Calculated properties

| compound | symmetry | theory | AMSET hole drift mobility at T = 600 K [cm² V⁻¹ s⁻¹] | p-type PF_max (AMSET, 600 K) [μW/(cm K²)] | thermoelectric power from AMSET for 10¹⁹ holes/cm³ at 600 K [μV/K] | peak p-type ZT at 600 K with an assumed lattice thermal conductivity | second-best-axis μ_p at 600 K computed with AMSET [cm² V⁻¹ s⁻¹] | polar optical phonon scattering rate of holes in the pure crystal at 600 K [per ps] |
|---|---|---|---|---|---|---|---|---|
| BaCuScS3 (barium copper scandium sulfide) | Cmcm, orthorhombic | AMSET without the carriers' screening of phonons (r2SCAN's bands fitted to HSE06's, with spin-orbit coupling) | 7 | 5.4 | 384 | 0.24 | 6 | 297.1 |